DFT results

compound & space group & functional & result \\
\hline
AlZnV$_2$ & #123 & r2SCAN meta-GGA & unit cell volume (Z = 1) 57.08 Å³ \\
Rh$_2$BaO$_4$ & #11 & r2SCAN meta-GGA & conventional cell volume (Z = 2) 200.8 Å³; volume per atom 14.34 Å³ \\
PrSCl & #129 & SevenNet-0 (machine-learned potential) & volume of the conventional unit cell (Z = 2) 139.2 Å³ \\
SrAsH & #160 & PET-OMat-S (machine-learned potential) & unit cell volume (hexagonal axes, Z = 3) 203.6 Å³ \\
Au4InSn & C2 & DFT (PBEsol) & cell volume V 232.4 Å³; number of formula units Z 2 \\
RuPt$_3$Ge$_2$Si$_2$ & #6 & DFT (PBEsol) & cell volume V (8 atoms) 121.1 Å³ \\
Pt$_3$SnTe$_8$ & #164 & SG4 & unit-cell volume (Z = 1) 301.1 Å³ \\
Au$_2$YMg & #123 & DFT (PBEsol) & conventional cell volume 79.80 Å³; number of formula units Z 1 \\